Calculated properties

Pd5 Si3 (Pbam, #55) | r2SCAN | conventional cell volume: 233.1 Å³ | number of formula units Z: 2 | volume per atom: 14.57 Å³
Be8 Co1 (I4/mmm, #139) | r2SCAN | cell volume (18 atoms): 145.3 Å³ | volume per atom: 8.070 Å³
hexagonal P4O10 (R3c) | MS2 (remark: it relaxed far from the starting structure) | conventional cell volume (hexagonal axes, 84 atoms): 1482 Å³
TiRu3B2 (P3m1) | r2SCAN | conventional cell volume: 805.7 Å³ | number of atoms in the cell: 72 | volume per atom: 11.19 Å³
Mo3 S5 Se3 W1 (Pm, #6) | rev-vdW-DF2 | unit cell volume: 227.4 Å³ | number of formula units Z: 1
AcO (R3m) | r2SCAN+rVV10 | unit cell volume (hexagonal axes, 72 atoms): 1655 Å³
Cd3Zn2Te5 (R3m) | SevenNet-l3i5 (machine-learned potential) | cell volume (hexagonal axes): 1009 Å³ | number of atoms in the cell: 30 | volume per atom: 33.62 Å³
AgHg2AlTe4 (I-42m) | r2SCAN | conventional cell volume: 527.7 Å³ | number of formula units Z: 2 | volume per atom: 32.98 Å³
MgBeSi2P4 (I-4) | PET-OMAD-S (machine-learned potential) | cell volume V: 297.2 Å³ | number of atoms in the cell: 16 | volume per atom: 18.58 Å³
PbSi4O9 (C2) | HSE06 | cell volume (28 atoms): 311.7 Å³ | volume per atom: 11.13 Å³
Ni1 O2 Pt1 (R-3m, #166) | PBEsol (remark: not the ground state) | unit cell volume (hexagonal axes): 125.5 Å³ | number of atoms in the cell: 12 | volume per atom: 10.46 Å³
Ge1 Ni4 O7 (P6$_3$, #173) | PBE+U | volume of the conventional unit cell: 251.3 Å³ | number of atoms in the cell: 24
Ba1 Bi2 K1 O6 (Fm-3m, #225) | PBE | unit cell volume (40 atoms): 646.4 Å³
AlTeSe (P1) | LDA | volume of the unit cell: 144.0 Å³ | number of atoms in the cell: 6
Cu3OF5 (Pc) | r2SCAN | unit cell volume (Z = 2): 194.8 Å³
Ag1 Cu1 In4 (C2/m, #12) | PET-OMat-S (machine-learned potential) | unit-cell volume (Z = 2): 266.0 Å³